Calculated properties

Compound	Symmetry	Theory	Remark	Result
LaYIn	P63/mmc	DFT-r2SCAN	-	total spin moment per formula unit 1.00 μB
NaZr3Se6	R-3	r2SCAN+rVV10	-	net magnetic moment 0.00 μB/formula unit
Tl₂SiTeO₆	P3̄1c	r2SCAN+rVV10	-	net magnetic moment 0.00 μB/formula unit
MnFe2Ni	R-3m	rev-vdW-DF2	another spin order may be lower	magnetic moment 8.70 μB/formula unit
Ni₆Gd₃Si₂	Im3̄m	DFT-r2SCAN	-	total magnetic moment per formula unit 0.00 μB
rutile VO₂	-	DFT-PBEsol	-	net moment per formula unit 1.00 μB
Ba2GdInTe5	Cmc21	r2SCANh	in its own antiferromagnetic order	net magnetic moment per f.u. 0.00 μB
KTcBr5	C2/m	r2SCAN+rVV10	the magnetic order is undecided	magnetic moment per formula unit 3.00 μB
Rb4Pb2Hf3O7	P-1	DFT-r2SCAN	-	magnetic moment 0.00 μB/formula unit
Pd₈Co	I4/mmm	DFT-r2SCAN	-	total magnetic moment per formula unit 5.09 μB
ZrCoCuZn	F-43m	DFT-r2SCAN	another spin order may be lower	total magnetic moment 1.68 μB/formula unit
Mg2VO3	I4/mmm	r2SCAN+U	-	total spin moment 0.00 μB per formula unit
MnCdTe2	P-3m1	RPBE	another spin order may be lower	net magnetic moment 4.95 μB per formula unit
ZnKSb	P6̄m2	DFT-r2SCAN	-	net magnetic moment per f.u. 0.00 μB
YICl	C2/m	r2SCAN+rVV10	-	magnetic moment 0.00 μB per formula unit
Ni₄PtCo₂Fe	Pmmm	optB86b-vdW	another spin order may be lower	total spin moment 8.96 μB per formula unit
Th7Ge3	P63mc	DFT (LDA)	-	magnetic moment per formula unit 0.00 μB
HfCa₂S₄	Pbam	r2SCAN+rVV10	-	magnetic moment 0.00 μB/formula unit
Mg₂TiO₅B	Pbam	r2SCAN+U	-	magnetic moment per formula unit 0.00 μB
Al₄AgNiMn₂	Pmmm	DFT-r2SCAN	another spin order may be lower	magnetic moment 5.58 μB per formula unit
In2TeSe2	R-3m	r2SCAN+rVV10	-	total spin moment 0.00 μB/formula unit
Zn₃AuSr₄	Pmm2	DFT-r2SCAN	-	total magnetic moment 0.00 μB per formula unit
C₄H₁₂F₂CuN₂₀	P4nc	PBEsol+SOC	another spin order may be lower	net magnetic moment per f.u. 0.99 μB
Au₃Na₂CsS₃	Pmma	DFT-PBEsol	-	total magnetic moment 0.00 μB per formula unit
V₂FeMn₂O₈	Cmce	PBE+U	-	total magnetic moment per formula unit 0.00 μB
MnBeN₂	I4̄2d	DFT-r2SCAN	-	magnetic moment 3.0 μB per formula unit
BiGa₂Sc₈	C2/m	DFT-r2SCAN	-	magnetic moment 0.00 μB per formula unit
MgHgZn2Se4	I-4	r2SCAN+rVV10	-	magnetic moment 0.00 μB per formula unit
Mn₂PbGeO₆	P4mm	DFT-PBEsol	another spin order may be lower	net moment 5.98 μB/formula unit
BiKS₂	C2/c	DFT-PBEsol	-	net magnetic moment per f.u. 0.00 μB
Sr3AlO4F	I4/mcm	DFT-r2SCAN	-	magnetic moment 0.00 μB/formula unit
SrPoO₃	Pna2₁	DFT-r2SCAN	-	magnetic moment 0.00 μB/formula unit